Calculated properties

## LiBO2 (P41212, No. 92)
DFT-PBE results
cell volume V: 119.2 Å³
number of atoms in the cell: 16
volume per atom: 7.450 Å³

## purple plague (AuAl2)
DFT-PBEsol results
cell volume V: 216.2 Å³
number of atoms in the cell: 12